We ran Ziman's formula (on r2SCAN's electron-phonon coupling, with PBEsol's spin-orbit correction) on ReNb<sub>2</sub>B<sub>2</sub> (#127) and found that its phonon-limited TCR at room temperature (r2SCAN, including any SOC correction) is 0.422 % per K.